Computed values

monoclinic TlGeIBr2 (Cm)
functional: r²SCAN+rVV10
formation energy relative to the convex hull: 50 meV per atom
cohesive energy: 2.78 eV atom⁻¹
density: 5.20 g cm⁻³
spin-orbit-corrected formation energy per atom: -0.568 eV atom⁻¹

hexagonal Mn3CrO8 (P6_3mc)
functional: r²SCAN+U
formation energy relative to the convex hull: 63 meV per atom
density: 4.71 g cm⁻³

rhombohedral TlPb4Sb3O13 (R3m)
functional: DFT (r2SCAN)
formation energy relative to the convex hull: 0.0 meV per atom
cohesive energy: 4.19 eV atom⁻¹
density: 8.73 g cm⁻³
spin-orbit-corrected formation energy per atom: -1.360 eV atom⁻¹

CsCO2N5 (C2/c)
functional: DFT (r2SCAN)
formation energy relative to the convex hull: 614 meV per atom
cohesive energy: 4.36 eV atom⁻¹
density: 2.90 g cm⁻³

LuBi2O4I (P4/mmm)
functional: DFT (r2SCAN)
formation energy relative to the convex hull: 0.0 meV per atom
cohesive energy: 4.75 eV atom⁻¹
density: 8.95 g cm⁻³
spin-orbit-corrected formation energy per atom: -1.947 eV atom⁻¹

orthorhombic CsEuZnO3 (Cmcm)
functional: DFT (r2SCAN)
formation energy relative to the convex hull: 17 meV per atom
cohesive energy: 4.31 eV atom⁻¹
density: 5.87 g cm⁻³

orthorhombic Pb3CuO4 (Cmcm)
functional: r²SCAN+rVV10
formation energy relative to the convex hull: 79 meV per atom
cohesive energy: 4.18 eV atom⁻¹
density: 7.70 g cm⁻³
spin-orbit-corrected formation energy per atom: -0.988 eV atom⁻¹

Cs2KFe(CN)6 (P21/c)
functional: DFT (r2SCAN)
formation energy relative to the convex hull: 93 meV per atom
cohesive energy: 5.28 eV atom⁻¹
density: 2.47 g cm⁻³

K3PmTb2Te6 (C2/m)
functional: r²SCAN+rVV10
remark: 4f levels left out
formation energy relative to the convex hull: 1 meV per atom
density: 5.25 g cm⁻³
spin-orbit-corrected formation energy per atom: -1.652 eV atom⁻¹

trigonal Rb6O2Se (P31m)
functional: r²SCAN+rVV10
formation energy relative to the convex hull: 33 meV per atom
cohesive energy: 2.63 eV atom⁻¹
density: 3.82 g cm⁻³

monoclinic Li5RhO4 (P2/m)
functional: DFT (r2SCAN)
formation energy relative to the convex hull: 12 meV per atom
cohesive energy: 4.22 eV atom⁻¹
density: 4.01 g cm⁻³

CsRbGeCl4 (I4mm)
functional: r²SCAN+rVV10
formation energy relative to the convex hull: 32 meV per atom
cohesive energy: 3.32 eV atom⁻¹
density: 3.20 g cm⁻³

triclinic C3H5NS2 (P-1)
functional: r²SCAN+rVV10
formation energy relative to the convex hull: 147 meV per atom
cohesive energy: 4.24 eV atom⁻¹
density: 1.66 g cm⁻³

monoclinic Tl2BaThSe4 (P2/m)
functional: r²SCAN+rVV10
formation energy relative to the convex hull: 53 meV per atom
cohesive energy: 4.52 eV atom⁻¹
density: 6.88 g cm⁻³
spin-orbit-corrected formation energy per atom: -1.471 eV atom⁻¹

monoclinic Ca2GeS4 (P2_1)
functional: DFT (r2SCAN)
formation energy relative to the convex hull: 58 meV per atom
cohesive energy: 4.39 eV atom⁻¹
density: 2.89 g cm⁻³
experiment: Ca2GeS4 (orthorhombic, Pnma): density = 2.58 g/cm³

trigonal RbPuSnCl6 (P312)
functional: r²SCAN+U
formation energy relative to the convex hull: 39 meV per atom
density: 3.40 g cm⁻³

orthorhombic Cu2VO4(OH) (P2_12_12_1)
functional: r²SCAN+U
formation energy relative to the convex hull: 0.0 meV per atom
density: 4.44 g cm⁻³

TbCmV2O8 (I-4m2)
functional: DFT (r2SCAN)
remark: 4f levels left out
formation energy relative to the convex hull: 4 meV per atom
density: 6.36 g cm⁻³
total mag. moment w/o 4f contribution: 7 μB per formula unit

tetragonal Na2LiCoF6 (I4/m)
functional: r²SCAN+U
formation energy relative to the convex hull: 13 meV per atom
density: 3.57 g cm⁻³

rhombohedral NaPaP2 (R-3m)
functional: DFT (r2SCAN)
formation energy relative to the convex hull: 0.0 meV per atom
cohesive energy: 4.59 eV atom⁻¹
density: 5.39 g cm⁻³
spin-orbit-corrected formation energy per atom: -1.055 eV atom⁻¹

tetragonal Tl2ZnPdF6 (P4/mmm)
functional: DFT (r2SCAN)
formation energy relative to the convex hull: 8 meV per atom
cohesive energy: 3.51 eV atom⁻¹
density: 7.69 g cm⁻³
spin-orbit-corrected formation energy per atom: -1.965 eV atom⁻¹

orthorhombic YAgSnTe3 (Cmcm)
functional: r²SCAN+rVV10
formation energy relative to the convex hull: 54 meV per atom
cohesive energy: 3.85 eV atom⁻¹
density: 6.63 g cm⁻³
spin-orbit-corrected formation energy per atom: -0.754 eV atom⁻¹

monoclinic KCaFeCl5 (C2/c)
functional: r²SCAN+U+rVV10
formation energy relative to the convex hull: 58 meV per atom
density: 2.28 g cm⁻³

monoclinic Tl2HfI2Cl4 (C2/m)
functional: r²SCAN+rVV10
formation energy relative to the convex hull: 9 meV per atom
cohesive energy: 3.70 eV atom⁻¹
density: 5.77 g cm⁻³
spin-orbit-corrected formation energy per atom: -1.481 eV atom⁻¹